Computed values

BiSnBS4 (space group P2_1), S vacancy, Wyck. 2a, frac. coords. 0.1 0.48 0.92 by r²SCAN+rVV10 with HSE06 band edges (remark: further charges may be stable) → number of unpaired spins in charge state +2 0.00, number of unpaired spins in charge state +1 1, number of unpaired spins in charge state 0 0.00
KCuMoCl6 (space group C2/c) by r²SCAN+U+rVV10 → total magnetic moment per atom 0.0 μ_B/atom
TiZn2Si (space group P4/mmm) by HSEsol → θD from the mean sound velocity 517.8 K
Cs2SrPb2Se4 (space group C2/m), (100) surface, 8.3 Å film by r²SCAN+rVV10 → E_vac − E_VBM 4.5 eV
InSe (space group C2/m), +2% uniaxial strain along [100] by HSE06+D3 → mean atomic volume 28 A^3/atom
C (space group Fd-3m), N on C's site next to O on C's site by HSE06 → (+1/0) defect level above the top of the valence band 2.42 eV, (+1/0) defect level below the bottom of the conduction band 2.88 eV, (0/-1) defect level above the top of the valence band 4.32 eV, (0/-1) defect level below the bottom of the conduction band 0.98 eV
In2AlAs3 (space group I-4m2) by HSE06 with spin–orbit coupling → thermoelectric power of the undoped crystal at 600 K with density-of-states scattering -867 μV K⁻¹, thermoelectric power of the undoped crystal at 900 K with density-of-states scattering -574 μV K⁻¹
Ca4Ag5Si3 (space group Cm) by r²SCAN → ρλ product along the least favorable axis 104 ×10⁻¹⁶ Ω m²
VSCl (space group C2/m) by PBEsol+DMFT → largest local d moment surviving at long times in the paramagnet 0.748 μB, largest equal-time local magnetic moment of any d shell 1.915 μB, m*/m_band 1.952
KAgMgCl6 (space group C2) by r²SCAN+rVV10 → average K Bader charge 0.88 e, average Ag Bader charge 0.95 e, average Mg Bader charge 1.74 e, average Cl Bader charge -0.59 e
Ca2BiRhO6 (space group P2_1/c) by r²SCAN → bulk modulus K 148 GPa
La2Rh2Si (space group C2/c) by r²SCAN → La 5d contribution to N(EF) in states per eV per La atom 0.73, La 4f contribution to N(EF) in states per eV per La atom 0.081, Rh 4d contribution to N(EF) in states per eV per Rh atom 0.36, Si 3p contribution to N(EF) in states per eV per Si atom 0.47
non-crystalline SiAlZrBOxNy (Si:Al:Zr:B = 57:24:10:9, O:N = 84:16) by r²SCAN+rVV10 (remark: a learned potential made the glass) → high-frequency dielectric constant ε∞ 2.80, ε(0) 6.35
Sr3La2PuN6 (space group C2/m) by r²SCAN → theoretical band-gap energy 0.4 eV
NZP-type SrZr4(PO4)6, n-type carriers by r²SCAN with spin–orbit coupling (remark: The electrons are so heavy that they may hop rather than move in bands, which the calculation assumes) → (S²σ/τ)_max at T = 300 K 3.0 ×10¹⁰ W/(m K² s), (S²σ/τ)_max at T = 600 K 2.9 ×10¹⁰ W/(m K² s), (S²σ/τ)_max at T = 900 K 3.1 ×10¹⁰ W/(m K² s)
wurtzite CdS (space group P63mc) by r²SCAN → orientationally averaged static dielectric constant ε(0) 8.8, mean polar phonon frequency 37 meV, average phonon energy 22 meV; vs observed: static permittivity = 9.02 (single crystal, 300 K, component for shear acoustic mode)